r2SCAN with HSE06 band edges predicts that an O interstitial in Sn9TiO20 in C2/m has a PL FWHM (300 K, electron capture, initial charge +1) of 0.65 eV.
DD-RSH-CAM predicts that an O interstitial in alpha-Ga2O3 has a PL FWHM (300 K, electron capture, initial charge +1) of 1.03 eV.
r2SCAN with HSE06 band edges predicts that a La interstitial in LaV2O9I in Pbcm (remark: further charges may be stable) has a full width at half maximum of the emission band at 300 K for hole capture at charge +2 of 0.50 eV.
r2SCAN+rVV10 with HSE06 band edges predicts that a substitutional N impurity at the O site in α-Bi2O5Se in Aem2 (8d: 0.42, 0.15, 0.17) has a PL FWHM (300 K, electron capture, initial charge 0) of 0.59 eV.
r2SCAN with HSE06 band edges predicts that Ta on Ti's site in BaTi2F10 in C2/c (remark: further charges may be stable; Its formation energy is below zero at every Fermi level, so either the crystal takes up this defect in bulk, or a competing phase that would limit it isn't listed) has a full width at half maximum of the emission band at 300 K for hole capture at charge 0 of 0.74 eV.
r2SCAN+rVV10 with HSE06 band edges gives C on P's site in SrCaP2 in P-62m (site 4h at 1/3 2/3 0.31) a full width at half maximum of the emission band at 300 K for hole capture at charge -1 of 0.34 eV.
r2SCAN+rVV10 with HSE06 band edges gives a substitutional I impurity at the Te site in CaBaTe4 in P4/nbm a PL FWHM (300 K, electron capture, initial charge 0) of 0.27 eV.
r2SCAN with HSE06 band edges predicts that an As-on-Y antisite in zircon-type YAsO4 (remark: further charges may be stable) has a PL FWHM (300 K, electron capture, initial charge +1) of 0.58 eV.